Calculated properties

Crystal; Symmetry; Method; Result
hexagonal dicobalt germanide; P6_3/mmc, #194; r²SCAN; "conventional cell volume (Z = 2) 69.00 Å³; volume per atom 11.50 Å³"
orthorhombic Mg6Pd2AlGa; Pmm2, #25; r²SCAN; "conventional cell volume 190.3 Å³; number of atoms in the cell 10"